Calculated properties

Calculations on 99Ru Mössbauer spectroscopy of BaRuAsF (P4/nmm, #129) with r2SCAN meta-GGA yield an isomer shift against Ru metal (Ru) of -0.51 mm/s, a quadrupole coupling (Ru) of 0.25 mm/s, a field gradient Vzz (Ru) of 3.18 ×10²¹ V/m² and a field gradient's asymmetry (Ru) of 0.00.
Calculations on 99Ru Mössbauer spectroscopy of Sc₂RuGa (P4/mmm, #123) with r2SCAN meta-GGA yield an isomer shift against Ru metal (Ru) of -0.07 mm/s, a quadrupole coupling (Ru) of -0.29 mm/s, a field gradient Vzz (Ru) of -3.80 ×10²¹ V/m² and a field gradient's asymmetry (Ru) of 0.00.
With r2SCAN meta-GGA, we obtain for 99Ru Mössbauer spectroscopy of YbRuB₄ (Pbam, #55) an isomer shift against Ru metal (Ru) of -0.18 mm/s, a quadrupole coupling (Ru) of 0.31 mm/s, a field gradient Vzz (Ru) of 4.00 ×10²¹ V/m² and a field gradient's asymmetry (Ru) of 0.31.
Calculations on 99Ru Mössbauer spectroscopy of Cr₂NiRu (I4/mmm, #139) with r2SCAN meta-GGA yield an isomer shift against Ru metal (Ru) of 0.12 mm/s, a quadrupole coupling (Ru) of 0.28 mm/s, a field gradient Vzz (Ru) of 3.67 ×10²¹ V/m² and a field gradient's asymmetry (Ru) of 0.00.
With r2SCAN meta-GGA, we obtain for 99Ru Mössbauer spectroscopy of Cd₂RuF₈ (C2/m, #12) an isomer shift against Ru metal (Ru) of -0.34 mm/s, a quadrupole coupling (Ru) of 1.86 mm/s, a field gradient Vzz (Ru) of 24.1 ×10²¹ V/m² and a field gradient's asymmetry (Ru) of 0.31.
With r2SCAN meta-GGA, we obtain for 99Ru Mössbauer spectroscopy of Nb₃Ru (P4/mmm, #123) an isomer shift against Ru metal (Ru) of 0.06 mm/s, a quadrupole coupling (Ru) of 0.64 mm/s, a field gradient Vzz (Ru) of 8.23 ×10²¹ V/m² and a field gradient's asymmetry (Ru) of 0.00.
Calculations on 99Ru Mössbauer spectroscopy of AcRuIrGe₂ (I4̄m2, #119) with r2SCAN meta-GGA yield an isomer shift against Ru metal (Ru) of -0.53 mm/s, a quadrupole coupling (Ru) of -0.13 mm/s, a field gradient Vzz (Ru) of -1.67 ×10²¹ V/m² and a field gradient's asymmetry (Ru) of 0.00.
With r2SCAN meta-GGA, we obtain for the 99Ru Mössbauer spectrum of La6RuRh2Pd (R3) an isomer shift against Ru metal (Ru) of 0.29 mm/s, a quadrupole coupling (Ru) of -0.39 mm/s, a field gradient Vzz (Ru) of -5.02 ×10²¹ V/m² and a field gradient's asymmetry (Ru) of 0.00.
With r2SCAN meta-GGA, we obtain for 99Ru Mössbauer spectroscopy of La₅Ru₃Ge₂ (I2₁3, #199) an isomer shift against Ru metal (Ru) of -0.09 mm/s, a quadrupole coupling (Ru) of 1.15 mm/s, a field gradient Vzz (Ru) of 14.8 ×10²¹ V/m² and a field gradient's asymmetry (Ru) of 0.93.
Calculations on the 99Ru Mössbauer spectrum of Nb6RuAu (Pm-3) with r2SCAN meta-GGA yield an isomer shift against Ru metal (Ru) of 0.15 mm/s and a quadrupole coupling (Ru) of 0.00 mm/s.
Calculations on 99Ru Mössbauer spectroscopy of Ba₂RuRhGa₆ (Immm, #71) with r2SCAN meta-GGA yield an isomer shift against Ru metal (Ru) of -0.32 mm/s, a quadrupole coupling (Ru) of -0.37 mm/s, a field gradient Vzz (Ru) of -4.77 ×10²¹ V/m² and a field gradient's asymmetry (Ru) of 0.77.
Calculations on the 99Ru Mössbauer spectrum of RbCoRuCl6 (C2) with r2SCAN+rVV10 yield an isomer shift against Ru metal (Ru) of -0.65 mm/s, a quadrupole coupling (Ru) of -1.49 mm/s, a field gradient Vzz (Ru) of -19.3 ×10²¹ V/m² and a field gradient's asymmetry (Ru) of 0.32.
Calculations on 99Ru Mössbauer spectroscopy of C₂₀H₂₄Cl₂N₈Ru (I4, #79) with r2SCAN+rVV10 yield an isomer shift against Ru metal (Ru) of -0.52 mm/s, a quadrupole coupling (Ru) of 0.68 mm/s, a field gradient Vzz (Ru) of 8.71 ×10²¹ V/m² and a field gradient's asymmetry (Ru) of 0.00.
Calculations on the 99Ru Mössbauer spectrum of Sm3Ru (Pnma) with r2SCAN meta-GGA yield an isomer shift against Ru metal (Ru) of 0.22 mm/s, a quadrupole coupling (Ru) of 0.41 mm/s, a field gradient Vzz (Ru) of 5.31 ×10²¹ V/m² and a field gradient's asymmetry (Ru) of 0.79.
With r2SCAN meta-GGA, we obtain for 99Ru Mössbauer spectroscopy of MnRuPdAl (F4̄3m, #216) an isomer shift against Ru metal (Ru) of -0.45 mm/s, a quadrupole coupling (Ru) of 0.02 mm/s, a field gradient Vzz (Ru) of 0.30 ×10²¹ V/m² and a field gradient's asymmetry (Ru) of 0.00.
With r2SCAN meta-GGA, we obtain for 99Ru Mössbauer spectroscopy of MnRuRhAl (F4̄3m, #216) an isomer shift against Ru metal (Ru) of -0.34 mm/s, a quadrupole coupling (Ru) of -0.03 mm/s, a field gradient Vzz (Ru) of -0.40 ×10²¹ V/m² and a field gradient's asymmetry (Ru) of 0.00.
Calculations on 99Ru Mössbauer spectroscopy of RuSe (P4/nmm, #129) with r2SCAN+rVV10 yield an isomer shift against Ru metal (Ru) of -0.56 mm/s, a quadrupole coupling (Ru) of 0.28 mm/s, a field gradient Vzz (Ru) of 3.65 ×10²¹ V/m² and a field gradient's asymmetry (Ru) of 0.00.
With r2SCAN meta-GGA, we obtain for 99Ru Mössbauer spectroscopy of Mn₂RuIr₉ (P4/mmm, #123) an isomer shift against Ru metal (Ru) of -0.17 mm/s and a quadrupole coupling (Ru) of -0.02 mm/s.